Calculated properties

boron sulfide (R3, #146); r2SCAN; volume of the unit cell (hexagonal axes): 3967 Å³; number of formula units Z: 15
HfZr2TiN2 (Amm2); WC; volume of the unit cell: 176.2 Å³; number of formula units Z: 2
HfSn2PtS8 (C2/m, #12); SevenNet-0 (machine-learned potential); volume of the unit cell: 558.3 Å³; number of formula units Z: 2
Y3Rh (Pnma, #62); r2SCAN; volume of the unit cell (Z = 4): 436.2 Å³
Pb3Hg2S5 (I4/mmm, #139); HISS+SOC; volume of the unit cell: 485.0 Å³; number of atoms in the cell: 20; volume per atom: 24.25 Å³
AsSeF (P21/m); rev-vdW-DF2; volume of the unit cell (6 atoms): 126.0 Å³
Cu2CdO4 (Fddd, #70); r2SCAN; volume of the unit cell (56 atoms): 665.8 Å³
InCr3VTe8 (R3m, #160); r²SCAN+rVV10; volume of the unit cell (hexagonal axes): 1094 Å³; number of atoms in the cell: 39; volume per atom: 28.04 Å³